Computed values

* AgAu2 [Cmcm]: DFT-r2SCAN 4d-projected electron count per Ag site in the occupied bands 9.9, occupied Ag 4d band centre relative to E_F -4.61 eV, 5d-projected electron count per Au site in the occupied bands 9.8, occupied Au 5d band centre relative to E_F -4.29 eV
* SrLaAuTe3 [Cmcm]: r2SCAN+rVV10 shifted to the HSE06 gap n_a(589 nm) 3.59, n (E ∥ b, λ = 589 nm) 3.56, refractive index n in the crystallographic c direction at λ = 589 nm 3.54
* Ba2RhAu3Sn4 [P-4m2]: DFT-r2SCAN volume per atom 25.6 Å³ per atom
* La2Fe2S5 [Cmc2_1]: DFT-r2SCAN average on-site force constant of La 114 N/m, average on-site force constant of Fe 91 N/m, average on-site force constant of S 102 N/m